Q: What does r2SCAN+rVV10 give for MgSb2F12 [C2]?
A: The lattice vibrational entropy at 50 K is 30 J/(mol K), the lattice vibrational entropy at 100 K is 98 J/(mol K), the lattice vibrational entropy at 200 K is 232 J/(mol K), the lattice vibrational entropy at 298 K is 340 J/(mol K), the lattice vibrational entropy at 600 K is 570 J/(mol K) and the lattice vibrational entropy at 1000 K is 753 J/(mol K).

Task: estimate the DFT (r2SCAN) result for Sr5Ga2F16 [Ccce].
Answer: lattice vibrational entropy at 50 K 60 J/(mol K), lattice vibrational entropy at 100 K 186 J/(mol K), lattice vibrational entropy at 200 K 432 J/(mol K), lattice vibrational entropy at 298 K 621 J/(mol K), lattice vibrational entropy at 600 K 991 J/(mol K) and lattice vibrational entropy at 1000 K 1276 J/(mol K)

Q: What does r2SCAN+rVV10 give for Ba3Ge2N2 [P2_1/m]?
A: The lattice vibrational entropy at 50 K is 35.7 J/(mol K), the lattice vibrational entropy at 100 K is 96.6 J/(mol K), the lattice vibrational entropy at 200 K is 186.9 J/(mol K), the lattice vibrational entropy at 298 K is 247.8 J/(mol K), the lattice vibrational entropy at 600 K is 363.3 J/(mol K) and the lattice vibrational entropy at 1000 K is 451.5 J/(mol K).

Q: What does DFT (r2SCAN) give for MnCu7 [Fm-3m]?
A: The lattice vibrational entropy at 50 K is 18.4 J/(mol K), the lattice vibrational entropy at 100 K is 78.4 J/(mol K), the lattice vibrational entropy at 200 K is 185.6 J/(mol K), the lattice vibrational entropy at 298 K is 258.4 J/(mol K), the lattice vibrational entropy at 600 K is 393.6 J/(mol K) and the lattice vibrational entropy at 1000 K is 494.4 J/(mol K).

Task: estimate the r2SCAN+rVV10 result for olivine-type Ca2SiSe4.
Answer: lattice vibrational entropy at 50 K 32.9 J/(mol K), lattice vibrational entropy at 100 K 90.3 J/(mol K), lattice vibrational entropy at 200 K 180.6 J/(mol K), lattice vibrational entropy at 298 K 242.2 J/(mol K), lattice vibrational entropy at 600 K 359.1 J/(mol K) and lattice vibrational entropy at 1000 K 447.3 J/(mol K)

Q: What does DFT (r2SCAN) give for Sr3MgGeN4 [Pnna]?
A: The lattice vibrational entropy at 50 K is 17.1 J/(mol K), the lattice vibrational entropy at 100 K is 60.3 J/(mol K), the lattice vibrational entropy at 200 K is 143.1 J/(mol K), the lattice vibrational entropy at 298 K is 210.6 J/(mol K), the lattice vibrational entropy at 600 K is 350.1 J/(mol K) and the lattice vibrational entropy at 1000 K is 460.8 J/(mol K).

Q: What does r2SCAN+rVV10 give for VMo3Se8 [P-6m2]?
A: The lattice vibrational entropy at 50 K is 28 J/(mol K), the lattice vibrational entropy at 100 K is 102 J/(mol K), the lattice vibrational entropy at 200 K is 246 J/(mol K), the lattice vibrational entropy at 298 K is 352 J/(mol K), the lattice vibrational entropy at 600 K is 551 J/(mol K) and the lattice vibrational entropy at 1000 K is 702 J/(mol K).

Task: estimate the DFT (r2SCAN) result for Y3ScO6 [R-3].
Answer: lattice vibrational entropy at 50 K 8 J/(mol K), lattice vibrational entropy at 100 K 37 J/(mol K), lattice vibrational entropy at 200 K 117 J/(mol K), lattice vibrational entropy at 298 K 189 J/(mol K), lattice vibrational entropy at 600 K 342 J/(mol K) and lattice vibrational entropy at 1000 K 465 J/(mol K)